DFT results

According to r²SCAN+U, RuV2O6 in P21 has a volume of the conventional unit cell of 182.2 Å³ and a number of atoms in the cell of 18.
According to r²SCAN+rVV10, Hg14CdTe15 in Pm has a unit cell volume (Z = 2) of 2321 Å³.
According to DFT (LDA), MgAg in Pm-3m has a unit cell volume (2 atoms) of 33.86 Å³.
According to DFT-r2SCAN, LaSc2Se4 in Cmcm has a conventional cell volume (Z = 4) of 680.7 Å³.
According to EAM (force field), ZrPt6Al in P4/mmm has a unit cell volume (Z = 1) of 129.0 Å³ and a volume per atom of 16.12 Å³.
According to MACE-MPA-0 (machine-learned potential), BaZrNi8Sn2 in Cmmm has a unit cell volume of 379.5 Å³ and a number of atoms in the cell of 24.
At the r²SCAN+D3(BJ)-ATM level, SrCu2S2 in I4/mmm shows a conventional cell volume of 175.2 Å³ and a number of formula units Z of 2.
At the r²SCAN+rVV10 level, KCuPaSe3 in Cmcm shows a unit-cell volume (24 atoms) of 633.6 Å³.
At the DFT-PBEsol level, InSe in Pnnm (remark: doubtful: it relaxed to a cell whose proportions differ from the given one's by over 8%) shows a unit cell volume (Z = 4) of 203.9 Å³.
According to DFT-PBE, RbCrCl3 in P63/mmc has a volume of the unit cell of 272.9 Å³ and a number of atoms in the cell of 10.
According to DFT-HSE06, CoAu4Cu3 in Pmmm (remark: doubtful: the cell isn't fully relaxed) has a cell volume (8 atoms) of 119.8 Å³.
According to PET-OMat-S (machine-learned potential), Ta3TiRh2 in P4mm has a cell volume V (Z = 1) of 99.71 Å³ and a volume per atom of 16.62 Å³.
At the r²SCAN+rVV10 level, Zr2PtSb4 in P21/m shows a cell volume (Z = 4) of 637.8 Å³.
At the MS2 level, KSi2P3 in C2/c shows a cell volume of 2163 Å³ and a number of formula units Z of 16.
According to DFT-PBE, AgGdS2 in R-3m has a cell volume (hexagonal axes) of 262.7 Å³, a number of formula units Z of 3 and a volume per atom of 21.89 Å³.
At the PET-OMat-S (machine-learned potential) level, GeSi3C3Sn in Cm shows a unit cell volume of 229.3 Å³, a number of formula units Z of 2 and a volume per atom of 14.33 Å³.
According to DFT-PBEsol, NaBaHgSb in F-43m has a cell volume of 495.7 Å³ and a number of atoms in the cell of 16.
At the DFT-PBEsol level, Ga2InAlAs4 in P3m1 shows a unit-cell volume (8 atoms) of 193.0 Å³.
According to DFT-r2SCAN, Y2Rh4Cu2B in I4/mmm has a unit cell volume (Z = 2) of 266.2 Å³ and a volume per atom of 14.79 Å³.
At the HSE03 level, FeCo9Pt2 in P3m1 (remark: doubtful: the cell isn't fully relaxed) shows a cell volume of 154.3 Å³, a number of formula units Z of 1 and a volume per atom of 12.86 Å³.
According to DFT-r2SCAN, HfZr3O8 in C222 has a cell volume (24 atoms) of 341.8 Å³.
At the DFT-r2SCAN level, Sc3Sb2Te in Immm shows a unit cell volume (12 atoms) of 305.6 Å³.
At the SevenNet-0 (machine-learned potential) level, ordered BaTi0.5Zr0.5O3 in P4/mmm shows a conventional cell volume of 142.5 Å³ and a number of atoms in the cell of 10.
At the r²SCAN+rVV10 level, Mg2Cd2Te3Se in C2 shows a volume of the conventional unit cell of 514.1 Å³, a number of formula units Z of 2 and a volume per atom of 32.13 Å³.